Simulation summary

compound, space group, method, result
K2Zn2Be2Si3O11, Imma, DFT (r2SCAN), vibrational entropy S_vib at T = 50 K 26 J/(mol K); vibrational entropy S_vib at T = 100 K 94 J/(mol K); vibrational entropy S_vib at T = 200 K 230 J/(mol K); vibrational entropy S_vib at T = 298 K 348 J/(mol K); vibrational entropy S_vib at T = 600 K 622 J/(mol K); vibrational entropy S_vib at T = 1000 K 854 J/(mol K)
SrPt2CuAl, I-4m2, DFT (r2SCAN), distance to the convex hull 94 meV atom⁻¹; energy of cohesion 4.88 eV per atom; DOS(EF) 0.42 per eV per atom; bare Sommerfeld coefficient 5.00 mJ/(mol K²); mass per unit volume 9.84 g/cc; heat of formation with spin-orbit effects included -0.721 eV per atom
Ba4BiSn3O12, Im-3m, DFT (r2SCAN), distance to the convex hull 27 meV atom⁻¹; energy of cohesion 5.03 eV per atom; DOS(EF) 0.14 per eV per atom; bare Sommerfeld coefficient 6.8 mJ/(mol K²); mass per unit volume 7.33 g/cc; heat of formation with spin-orbit effects included -2.290 eV per atom
CoRh2Au, I-4m2, PBEsol+DMFT, electronic specific-heat coefficient γ 47.44 mJ/(mol K²)
LaYRh4, F-43m, DFT (r2SCAN), distance to the convex hull 28 meV atom⁻¹; energy of cohesion 5.69 eV per atom; DOS(EF) 0.44 per eV per atom; bare Sommerfeld coefficient 6.30 mJ/(mol K²); mass per unit volume 9.74 g/cc
Ca3Ag4Sn7, C2/m, DFT (r2SCAN), distance to the convex hull 59 meV atom⁻¹; energy of cohesion 3.20 eV per atom; DOS(EF) 0.32 per eV per atom; bare Sommerfeld coefficient 10.6 mJ/(mol K²); mass per unit volume 6.58 g/cc; heat of formation with spin-orbit effects included -0.304 eV per atom
Sc3Ge2, I4/mcm, "PET-OMat, harmonic, on a structure that the potential relaxed and DFT didn't", MLIP ratio of the top to the bottom of the first phonon gap (1 if gapless) 1.13; zero-point vibrational energy (ZPVE) from a machine-learning interatomic potential 31.2 meV atom⁻¹; vibrational entropy at 298 K from a machine-learning potential 164.0 J/(mol K)
ZnCoF6, R-3, r2SCAN+U, vibrational entropy S_vib at T = 50 K 11.2 J/(mol K); vibrational entropy S_vib at T = 100 K 43.2 J/(mol K); vibrational entropy S_vib at T = 200 K 113.6 J/(mol K); vibrational entropy S_vib at T = 298 K 172.0 J/(mol K); vibrational entropy S_vib at T = 600 K 296.0 J/(mol K); vibrational entropy S_vib at T = 1000 K 393.6 J/(mol K)
Rh2PtNiAl4, R-3m, PBEsol+DMFT, electronic specific-heat coefficient γ 11.344 mJ/(mol K²)
Rh4Pt5Cu, P4/mmm, DFT (r2SCAN), distance to the convex hull 22 meV atom⁻¹; energy of cohesion 5.46 eV per atom; DOS(EF) 1.17 per eV per atom; bare Sommerfeld coefficient 27.6 mJ/(mol K²); mass per unit volume 16.77 g/cc; heat of formation with spin-orbit effects included -0.054 eV per atom
Sc4Ni3Ir, Pmmm, DFT (r2SCAN), distance to the convex hull 9 meV atom⁻¹; energy of cohesion 5.29 eV per atom; DOS(EF) 0.59 per eV per atom; bare Sommerfeld coefficient 11.04 mJ/(mol K²); mass per unit volume 7.16 g/cc; heat of formation with spin-orbit effects included -0.632 eV per atom
Ti2FeIr2AgAl2, P-4m2, DFT (r2SCAN), distance to the convex hull 90 meV atom⁻¹; energy of cohesion 5.46 eV per atom; DOS(EF) 0.44 per eV per atom; bare Sommerfeld coefficient 8.24 mJ/(mol K²); mass per unit volume 10.09 g/cc; heat of formation with spin-orbit effects included -0.660 eV per atom
Ca2ScRhO6, P2_1/c, DFT (r2SCAN), distance to the convex hull 9 meV atom⁻¹; energy of cohesion 5.65 eV per atom; DOS(EF) 0.35 per eV per atom; bare Sommerfeld coefficient 8.3 mJ/(mol K²); mass per unit volume 4.57 g/cc
Y4Cr2NbSbO14, C2/m, "r2SCAN+U, quasi-harmonic to first order, at constant pressure, with the electrons' part, if any", isobaric heat capacity Cp at 300 K from r2SCAN with a Hubbard U correction 431 J/(mol K)
Sr4CaMg2, R-3m, DFT (r2SCAN), distance to the convex hull 84 meV atom⁻¹; energy of cohesion 1.78 eV per atom; DOS(EF) 1.13 per eV per atom; bare Sommerfeld coefficient 18.55 mJ/(mol K²); mass per unit volume 2.43 g/cc
TaMoN, P4/nmm, PBEsol+DMFT, electronic specific-heat coefficient γ 1.782 mJ/(mol K²)